DFT results

CsClF in I4/mmm | rev-vdW-DF2 | computed minimum direct band gap 3.06 eV
La₄Cu₃Sb₅As₃ in Pmm2 | r²SCAN+rVV10 | volume per atom 24 Å³/atom